{"formula": "Lu2SiS", "sg": "R-3m", "xc": "DFT-r2SCAN", "unit-cell volume (hexagonal axes, Z = 3) [Å³]": 257.9, "volume per atom [Å³]": 21.50}
{"formula": "monoclinic Ca₄YScN₄", "sg": "P2/m", "xc": "DFT-r2SCAN", "unit-cell volume (Z = 1) [Å³]": 189.5, "volume per atom [Å³]": 18.95}
{"formula": "hexagonal Y₃Pd₂Sn₃", "sg": "P6̄2m", "xc": "MACE-MPA-0 (machine-learned potential)", "unit-cell volume (Z = 1) [Å³]": 192.6}
{"formula": "monoclinic Nb₃Cr", "sg": "C2/m", "xc": "DFT-r2SCAN", "unit-cell volume (8 atoms) [Å³]": 131.3}
{"formula": "tetragonal Sc₂AuO₂", "sg": "I4/mmm", "xc": "DFT-PBEsol", "unit-cell volume [Å³]": 143.3, "number of formula units Z": 2}
{"formula": "tetragonal AgBi₂CuO₂Se₂", "sg": "P4̄m2", "xc": "DFT-r2SCAN", "unit-cell volume (Z = 1) [Å³]": 146.0}
{"formula": "monoclinic CoH₂Br₂", "sg": "C2/m", "xc": "r²SCAN+U+rVV10", "unit-cell volume (10 atoms) [Å³]": 205.7}
{"formula": "B2 TiNi", "xc": "DFT-PBE", "unit-cell volume [Å³]": 27.26, "number of formula units Z": 1}